[Boltzmann equation in r²SCAN] Al4B6O15 (space group R3, No. 146), temperature: 300: orientation-averaged phonon thermal conductivity at 300 K from r²SCAN Boltzmann transport calculations = 15.52 W/m-K, r2SCAN BTE phonon thermal conductivity κph in the direction of poorest heat conduction at 300 K = 11.05 W/m-K, κL,max/κL,min at 300 K (r2SCAN, BTE) = 2.21, mean relative phonon linewidth at 300 K (BTE, r2SCAN) = 0.80 %, coherence fraction κC/(κP + κC) at 300 K from r2SCAN BTE calculations = 2.83 %
[Boltzmann equation in r²SCAN] Ba3CoO5 (barium cobalt oxide) (space group P4/ncc, No. 130), temperature: 300, grain: 50 (remark: without scattering by spins): orientation-averaged phonon thermal conductivity at 300 K from r²SCAN Boltzmann transport calculations = 1.26 W/m-K, r2SCAN BTE phonon thermal conductivity κph in the direction of poorest heat conduction at 300 K = 1.25 W/m-K, κL,max/κL,min at 300 K (r2SCAN, BTE) = 1.03, r²SCAN κl,avg at T = 300 K and grain size d = 50 nm = 1.1 W/m-K
[Boltzmann equation in r²SCAN] Be2GeSiN4 (space group Pmn21), temperature: 300, grain: 20: orientation-averaged phonon thermal conductivity at 300 K from r²SCAN Boltzmann transport calculations = 79.60 W/m-K, r2SCAN BTE phonon thermal conductivity κph in the direction of poorest heat conduction at 300 K = 68.30 W/m-K, κL,max/κL,min at 300 K (r2SCAN, BTE) = 1.33, mean relative phonon linewidth at 300 K (BTE, r2SCAN) = 0.20 %, coherence fraction κC/(κP + κC) at 300 K from r2SCAN BTE calculations = 0.26 %, r²SCAN κl,avg at T = 300 K and grain size d = 20 nm = 12.2 W/m-K
[Boltzmann equation in r²SCAN] Sr4Ag2HgCd3V6O24 (space group C2/c, No. 15), temperature: 300: orientation-averaged phonon thermal conductivity at 300 K from r²SCAN Boltzmann transport calculations = 0.99 W/m-K, r2SCAN BTE phonon thermal conductivity κph in the direction of poorest heat conduction at 300 K = 0.87 W/m-K, κL,max/κL,min at 300 K (r2SCAN, BTE) = 1.20, mean relative phonon linewidth at 300 K (r2SCAN) = 6.0 %, relative coherence contribution to the lattice thermal conductivity at 300 K (r2SCAN) = 65 %
[Boltzmann equation in r²SCAN] Pb2PtO6 (lead platinum oxide) (space group Pnnm, No. 58), temperature: 300 (remark: without scattering by electrons): orientation-averaged phonon thermal conductivity at 300 K from r²SCAN Boltzmann transport calculations = 7.27 W/m-K, lowest directional κL at 300 K (r2SCAN) = 5.99 W/m-K, r2SCAN anisotropy ratio (max/min) of the lattice thermal conductivity κL at 300 K = 1.33
[Boltzmann equation in r²SCAN+rVV10] MgCdS2 (magnesium cadmium sulfide) (space group P3m1, No. 156), temperature: 300: orientation-averaged phonon thermal conductivity at 300 K from r²SCAN Boltzmann transport calculations = 9.53 W/m-K, lowest directional κL at 300 K (r2SCAN+vdW) = 5.00 W/m-K, r2SCAN+rVV10 anisotropy ratio (max/min) of the lattice thermal conductivity at 300 K = 2.4, r2SCAN+vdW average phonon linewidth-to-frequency ratio at 300 K = 1.0 %, coherence fraction κC/(κP + κC) at 300 K from r2SCAN BTE calculations = 0.91 %
[Boltzmann equation in r²SCAN] calcite-type aluminum orthoborate, temperature: 300: orientation-averaged phonon thermal conductivity at 300 K from r²SCAN Boltzmann transport calculations = 44.32 W/m-K, lowest directional κL at 300 K (r2SCAN) = 42.5 W/m-K, κL,max/κL,min at 300 K (r2SCAN, BTE) = 1.06, mean relative phonon linewidth at 300 K (BTE, r2SCAN) = 0.55 %, coherence fraction κC/(κP + κC) at 300 K from r2SCAN BTE calculations = 1.03 %
[Boltzmann equation in r²SCAN+rVV10] TlBiS4 (thallium bismuth sulfide) (space group Ibca, No. 73), temperature: 300: orientation-averaged phonon thermal conductivity at 300 K from r²SCAN Boltzmann transport calculations = 0.80 W/m-K, r2SCAN BTE phonon thermal conductivity κph in the direction of poorest heat conduction at 300 K = 0.55 W/m-K, κL,max/κL,min at 300 K (r2SCAN, BTE) = 1.81, mean relative phonon linewidth at 300 K (BTE, r2SCAN) = 5.20 %, coherence fraction κC/(κP + κC) at 300 K from r2SCAN BTE calculations = 25.00 %